Simulation summary

Hf-Ag-Cu compound HfAgCu (P4/mmm); r²SCAN; unit cell volume 99.86 Å³; number of formula units Z 2
Hf-Ti-Ir-Cu compound HfTiIrCu (F-43m); r²SCAN; volume of the unit cell 255.0 Å³; number of formula units Z 4